Calculated properties

- SrLa5In6 [Immm], (100) surface, 8.3 Å film: BLYP work function φ 2.44 eV
- Ba<sub>5</sub>Bi<sub>2</sub>P [C2/c, monoclinic], (100) surface, terminated by Ba over Bi: r2SCAN+rVV10 work function φ 3.37 eV
- Y<sub>3</sub>FeGa<sub>3</sub>Ge<sub>2</sub> [P-62m, hexagonal], (10-10) surface, terminated by Y over Ge: r2SCAN meta-GGA work function φ 2.95 eV
- Mo<sub>3</sub>NiB<sub>3</sub> [Cmcm, orthorhombic], (001) surface, terminated by half a layer of Ni over MoB: r2SCAN meta-GGA work function φ 4.66 eV
- Fe<sub>6</sub>IrSi [P4/mmm, tetragonal], (112) surface: r2SCAN meta-GGA work function φ 4.81 eV
- Sc3Ru2Ir, (10-10) film, about 8 Å thick ({211} on the underlying cubic axes): DFT (PBEsol) work function φ 3.80 eV
- ScTi [Pbcm, orthorhombic], (100) surface: r2SCAN+rVV10 work function φ 2.97 eV
- ZrCuSn [Pnma, orthorhombic], (010) surface: r2SCAN meta-GGA work function φ 4.23 eV